Computed values

Formula & Symmetry & Method & Result \\
\hline
BiF6NaRb2 & #14 & DFT-r2SCAN & conventional cell volume 361.2 Å³; number of formula units Z 2 \\
GePb5Sn2 & #35 & DFT-HSE06 & volume of the unit cell (16 atoms) 599.4 Å³ \\